Task: estimate the PBE result for H7RbY2 (space group Cmmm, #65).
Answer: total spin moment 0.00 μB/formula unit

Task: estimate the r²SCAN result for P3V2W (space group Pmc21, #26).
Answer: net moment 0.00 μB/formula unit

Q: What does LDA give for CoFeSb4 (space group P2/m, #10)?
A: The magnetic moment per formula unit is 0.37 μB.

Task: estimate the r²SCAN result for La6MoSb2 (space group P-62m, #189).
Answer: total magnetic moment 2.77 μB/formula unit

Task: estimate the revTPSS result for Mg2PdPt (space group I4/mmm, #139).
Answer: total magnetic moment per formula unit 0.00 Bohr magnetons

Task: estimate the r2SCAN+rVV10 result for Li2Si4O9 (space group Ccc2).
Answer: magnetic moment 0.00 μB/formula unit

Q: What does HSE06 give for ilmenite-type ZnGeO3 (space group R-3)?
A: The magnetic moment is 0.00 μB per formula unit.

Task: estimate the PBEsol result for MgRh2Sc (space group Fm-3m, #225).
Answer: total spin moment per formula unit 0.00 μB

Task: estimate the r²SCAN result for GaTaW2 (space group Fm-3m, #225).
Answer: magnetic moment 0.00 μB/formula unit

Q: What does r2SCAN+U give for FeWO4 (space group P-1)?
A: The magnetic moment is 0.00 μB/formula unit.

Q: What does PBE give for BRh6Sc2 (space group Fm-3m, #225)?
A: The total magnetic moment is 0.00 μB per formula unit.

Q: What does PBE+U give for BiFeLa2O6 (space group R-3, #148) (remark: another spin order may be lower)?
A: The total spin moment is 5.0 μB per formula unit.

Q: What does r2SCAN+rVV10 give for Bi2O5Si (space group Cmc21, #36)?
A: The magnetic moment is 0.00 μB/formula unit.

Q: What does r²SCAN give for CuGeLi2 (space group F-43m, #216)?
A: The magnetic moment per formula unit is 0.00 μB.

Task: estimate the r²SCAN result for MoSiZr (space group Pnma, #62).
Answer: net magnetic moment 0.00 μB per formula unit

Q: What does r²SCAN give for BNV2 (space group Cmcm, #63)?
A: The total magnetic moment per formula unit is 0.00 μB.